Calculated properties

Calculations on a neutral W vacancy (V_W) in double perovskite barium manganese tungstate (W-rich) with r2SCANh yield a formation energy of 7.15 eV.
With r2SCAN+rVV10, we obtain for Ca4SnTe5 [R-3m] an atomic volume of 32.1 Å³ per atom.
Calculations on SrCa2SnSe4 [P2/m] (at 300 K) with r2SCAN+rVV10 yield a 50% quantile of the κ_L-weighted phonon frequency distribution of 45 cm^-1 and a 90% quantile of the κ_L-weighted phonon frequency distribution of 138 cm^-1.
Calculations on AuBiO2 [P63/mmc] with r2SCAN yield a formation energy from the elements of -0.73 eV/atom.
With r2SCAN + spin-orbit coupling, we obtain for electrons in LiMgN [Pnma] a largest ratio of power factor to scattering time at 300 K of 10 ×10¹⁰ W/(m K² s), a largest ratio of power factor to scattering time at 600 K of 29 ×10¹⁰ W/(m K² s) and a largest ratio of power factor to scattering time at 900 K of 52 ×10¹⁰ W/(m K² s).
Calculations on S3SnSr [Pnma] with r2SCAN yield an energy above the ground-state hull of 4 meV per atom, an E_coh of 4.08 eV/atom, a ρ of 4.37 g/cm3 and a ΔH_f (incl. SOC) of -1.292 eV/atom.
Calculations on AsNiSb [Pmn21] with r2SCAN yield an unscreened Drude ħω_p of 4.37 eV, a lowest bare plasma energy over all polarisations of 3.92 eV, a lowest-energy plasmon of 18.51 eV, a total solar absorptance of an opaque surface of 41 %, a visible light transmittance of a 10 nm film of 13 % and a width of the hyperbolic region of 0.00 eV.
Calculations on La2O(CO3)2 [P42/m] with r2SCAN+rVV10 yield a total magnetic moment per atom of 0.00 μB/atom.
With r2SCAN and r2SCAN+rVV10, we obtain for Cd3Se2S [Cc] (remark: signs depend on the cell's orientation) an ionic contribution to the Pockels coefficient r33 of 1.05 pm/V, an ionic contribution to the Pockels coefficient r11 of -0.77 pm/V, an ionic contribution to the Pockels coefficient r62 of 0.75 pm/V, an ionic contribution to the Pockels coefficient r21 of 0.74 pm/V, an ionic contribution to the Pockels coefficient r42 of -0.54 pm/V and an ionic contribution to the Pockels coefficient r23 of -0.52 pm/V.
With r2SCAN + spin-orbit coupling, we obtain for Cu2O4Sr [I41/a] a valence-band spin-splitting energy of 0.00 meV, a coefficient α of the SOC-induced valence-band spin splitting of 0.00 eV Å, a conduction-band spin splitting of 0.00 meV and a conduction-band spin-splitting constant α of 0.00 eV Å.
Calculations on an As-on-S antisite (As_S) in cesium tetrathioarsenate [Pnma] (site 8d at 0.17 0.59 0.96) with r2SCAN+rVV10 with HSE06 band edges yield a no-phonon line energy for hole trapping by the defect in charge state -1 of 2.19 eV, an E_rel (h⁺ capture at q = -1) of 0.48 eV, a mean phonon energy E_ph for capture of a hole by the -1 charge state of 31 meV, a S (Huang–Rhys, lower bound) for h⁺ capture at q = -1 of 15.9, a crossing-point barrier for nonradiative multiphonon hole capture by the center in charge state -1 of 1.49 eV and an emission peak energy for radiative hole capture in charge state -1 of 1.70 eV.
Calculations on a Se vacancy (V_Se) in AsInSe3 [Cmc21] (site 4a at 0 0.08 0.34, in the growth that favours it most) with r2SCAN+rVV10 with HSE06 band edges (remark: further charges may be stable) yield an E_f(q = +2, E_F = E_VBM) of 0.08 eV, an E_f(q = +1, E_F = E_VBM) of 1.26 eV, an E_f(q = 0, E_F = E_VBM) of 1.73 eV, an E_f(q = -1, E_F = E_VBM) of 2.65 eV, an E_f(q = -2, E_F = E_VBM) of 3.56 eV and an E_f(q = -3, E_F = E_VBM) of 4.92 eV.
With r2SCAN with HSE06 band edges, we obtain for Er on the Si site (Er_Si) in zinc-blende Ge0.5Si0.5 [F-43m] a no-phonon line energy for hole trapping by the defect in charge state -1 of 0.55 eV, an E_rel (h⁺ capture at q = -1) of 0.28 eV, a mean phonon energy E_ph for capture of a hole by the -1 charge state of 16 meV, a S (Huang–Rhys, lower bound) for h⁺ capture at q = -1 of 17.2 and a crossing-point barrier for nonradiative multiphonon hole capture by the center in charge state -1 of 0.06 eV.
With r2SCAN, we obtain for CaRhPdAs2 [I-4m2] a Ca 3d contribution to N(E_F) in states per eV per Ca atom of 0.44, a Rh 4d contribution to N(E_F) in states per eV per Rh atom of 1.42, a Pd 4d contribution to N(E_F) in states per eV per Pd atom of 0.54, an As 4s contribution to N(E_F) in states per eV per As atom of 0.053 and an As 4p contribution to N(E_F) in states per eV per As atom of 0.51.
Calculations on AlCrF8Na2 [Cmmm] with r2SCAN+U yield a total magnetic moment per atom of 0.25 μB/atom.
With r2SCAN+rVV10, we obtain for B2 plutonium telluride a ρ of 11.2 g/cm3. In the lab, PuTe (NaCl type, Fm-3m) shows a density of 10.33 g/cm³ (X-ray density).